{"compound": "AgIn5Se8", "space_group": "P-42m", "method": "r2SCAN+rVV10 and r2SCAN", "largest longitudinal piezoelectric stress constant [C/m²]": 0.30, "maximum longitudinal piezoelectric strain coefficient [pC/N]": 6.8, "maximum shear piezoelectric coefficient d [pC/N]": 12.8, "absolute value of the hydrostatic piezoelectric charge coefficient [pC/N]": 0.0, "piezoelectric voltage constant g_33 maximized over crystal orientation [mV m/N]": 66.8, "(k_t²)_max [%]": 1.4}
{"compound": "V2AlC/AlN (000-1) Schottky contact", "method": "r2SCAN with HSE06 band edges", "remark": "this method failed its lab check", "electron Schottky barrier [eV]": 1.78, "hole Schottky barrier [eV]": 3.83}